DFT results

compound & space group & method & remark & result \\
\hline
Th$_2$SiO$_6$ & C2/c, no. 15 & DFT-r2SCAN & - & cell volume (36 atoms) 461.2 Å³ \\
D022 TiAl3 & I4/mmm & EAM (force field) & doubtful: it relaxed to a cell whose proportions differ from the given one's by over 8% & unit cell volume 133.4 Å³; number of formula units Z 2; volume per atom 16.68 Å³ \\
antifluorite Na$_2$Te & - & MACE-MPA-0 (machine-learned potential) & - & cell volume V 389.1 Å³; number of atoms in the cell 12 \\
CuIn5Se8 & F-43m & DFT-PBEsol & - & unit cell volume 1404 Å³; number of formula units Z 4 \\
Tl$_2$Cl$_3$ & R-3, no. 148 & r2SCAN+rVV10 & - & cell volume (hexagonal axes) 930.3 Å³; number of atoms in the cell 30 \\
DyPtBi & F-43m & DFT-PBE & - & unit cell volume (12 atoms) 311.5 Å³; volume per atom 25.96 Å³ \\
Cr$_2$VTe$_4$ & C2/m, no. 12 & DFT-PBE & - & cell volume (Z = 2) 332.5 Å³ \\
Yb6O6SeS2 & P-31m & DFT-r2SCAN & - & unit-cell volume 234.1 Å³; number of atoms in the cell 15; volume per atom 15.60 Å³ \\
Ag$_3$IF$_3$ & C2/m, no. 12 & DFT-r2SCAN & - & unit cell volume 533.1 Å³; number of formula units Z 4; volume per atom 19.04 Å³ \\
B2 PdCu & Pm-3m & DFT-r2SCAN & - & volume of the conventional unit cell (2 atoms) 26.46 Å³; volume per atom 13.23 Å³ \\
SnTiC2 & R-3m & DFT-PBEsol & - & unit cell volume (hexagonal axes) 139.1 Å³; number of formula units Z 3 \\
K2NiF4-type Ba$_2$SnO$_4$ & - & TM & - & unit cell volume (Z = 2) 231.0 Å³ \\
LiAs & P4/mmm, no. 123 & revPBE & - & cell volume 34.28 Å³; number of formula units Z 1; volume per atom 17.14 Å³ \\
C16H13Cl2FN2OS & P-1 & r2SCAN+rVV10 & - & cell volume (72 atoms) 772.6 Å³ \\
Ga$_3$Al$_4$P$_3$As$_4$ & R3m, no. 160 & GFN1-xTB (tight binding) & - & conventional cell volume (hexagonal axes) 931.6 Å³; number of atoms in the cell 42 \\
FeTaTeSe2 & Pm & r2SCAN+D3(BJ) & not the ground state & cell volume 236.6 Å³; number of formula units Z 2; volume per atom 23.66 Å³ \\